formula & symmetry & functional & result \\
\hline
tetragonal Hf2Ge & I4/mcm & r2SCAN & volume of the unit cell 230.4 Å³; number of atoms in the cell 12 \\
NaBiTi2O6 & P4mm & r2SCAN & volume of the unit cell (10 atoms) 117.4 Å³ \\
tetragonal Co3Ir & P4/mmm & PET-OMat-S (machine-learned potential) & volume of the unit cell 47.58 Å³; number of atoms in the cell 4 \\
GdFeO3-type lanthanum titanium trioxide & - & r2SCAN+U & volume of the unit cell (Z = 4) 252.2 Å³ \\
orthorhombic SnPb5S4Se2 & Cmmm & PBEsol & volume of the unit cell (24 atoms) 629.3 Å³; volume per atom 26.22 Å³ \\
Sc3AlN4 & P-43m & optB86b-vdW & volume of the unit cell (8 atoms) 107.3 Å³; volume per atom 13.41 Å³ \\
hexagonal YbCuSi & P63/mmc & r2SCAN & volume of the unit cell 111.6 Å³; number of formula units Z 2 \\
tetragonal CdTaNO2 & P4mm & HSE06 & volume of the unit cell (5 atoms) 66.26 Å³ \\
thortveitite-type cadmium pyrovanadate & - & r2SCAN & volume of the unit cell (Z = 2) 312.1 Å³ \\
orthorhombic Pd3Zn2 & Cmmm & r2SCAN & volume of the unit cell (20 atoms) 283.8 Å³ \\
orthorhombic MnAlF5 & Immm & MACE-MPA-0 (machine-learned potential) & volume of the unit cell 179.9 Å³; number of formula units Z 2; volume per atom 12.85 Å³ \\
cubic BaSnSO6 & F-43m & r2SCAN & volume of the unit cell 437.1 Å³; number of formula units Z 4; volume per atom 12.14 Å³ \\
orthorhombic BaPbZr2O6 & Amm2 & LDA & volume of the unit cell 284.5 Å³; number of atoms in the cell 20 \\
orthorhombic Zr6S & F222 & r2SCAN & volume of the unit cell (Z = 24) 3642 Å³ \\
orthorhombic potassium metaplumbate (K2PbO3) & Cmc21 & r2SCAN & volume of the unit cell (Z = 4) 445.0 Å³ \\
zircon-type EuCrO4 & - & PBEsol & volume of the unit cell (Z = 4) 335.2 Å³ \\
rhombohedral TbOBr & R-3m & r2SCAN+rVV10 & volume of the unit cell (hexagonal axes, 18 atoms) 377.6 Å³ \\
vacancy-ordered double perovskite caesium hafnium iodide & - & HISS & volume of the unit cell (36 atoms) 1643 Å³; volume per atom 45.63 Å³ \\
cubic Mg3In2Si3O12 & Ia-3d & HSE06 & volume of the unit cell (Z = 8) 1702 Å³; volume per atom 10.64 Å³ \\
tetragonal Ba2HfZrN4 & I-4 & SCAN & volume of the unit cell 308.0 Å³; number of formula units Z 2 \\
cubic calcium carbonate (CaCO3) & P213 & r2SCAN & volume of the unit cell (20 atoms) 249.2 Å³; volume per atom 12.46 Å³ \\
monoclinic TiRhAu & C2/c & PBEsol & volume of the unit cell 182.7 Å³; number of atoms in the cell 12 \\
monoclinic C10H8N6 & P21 & r2SCAN+rVV10 & volume of the unit cell 446.4 Å³; number of formula units Z 2; volume per atom 9.300 Å³ \\
Mg2Sc3TiC2Sn2 & Fmmm & SevenNet-0 (machine-learned potential) & volume of the unit cell 704.2 Å³; number of atoms in the cell 40 \\